DFT results

We ran r2SCAN+rVV10 on BaMnBiF [#129] and found that its vibrational entropy (50 K) is 25.2 J/(mol K), its vibrational entropy (100 K) is 64.4 J/(mol K), its vibrational entropy (200 K) is 122.0 J/(mol K), its vibrational entropy (298 K) is 159.6 J/(mol K), its vibrational entropy (600 K) is 227.6 J/(mol K) and its vibrational entropy (1000 K) is 278.4 J/(mol K).

We ran r2SCAN meta-GGA on PdAu6In [Amm2] and found that its energy above hull is 22 meV/atom, its cohesive energy is 3.51 eV/atom, its states at Fermi level is 0.33 per eV per atom, its unenhanced Sommerfeld coefficient is 6.16 mJ/(mol K²), its density is 16.61 g/cm³ and its formation energy with spin-orbit coupling is -0.136 eV/atom.

When MgCu2Zn4 [#139] is calculated with r2SCAN meta-GGA, the energy above hull is 82 meV/atom, the cohesive energy is 2.27 eV/atom, the states at Fermi level is 0.30 per eV per atom, the unenhanced Sommerfeld coefficient is 4.90 mJ/(mol K²) and the density is 6.90 g/cm³.

When Sc3ZnGa2 [#164] is calculated with r2SCAN meta-GGA, the energy above hull is 22 meV/atom, the cohesive energy is 3.79 eV/atom, the states at Fermi level is 0.52 per eV per atom, the unenhanced Sommerfeld coefficient is 7.44 mJ/(mol K²) and the density is 5.08 g/cm³.